Computed values

r2SCAN predicts that PdAg2Au (I4/mmm) has a colour CIELAB (L*) of 79, a colour CIELAB (a*) of 3, a colour CIELAB (b*) of 6 and a colour CIELAB (C*) of 7.
HSE06 predicts that SrCd2Pt (Cmcm) has a volume of 25 Å³/atom.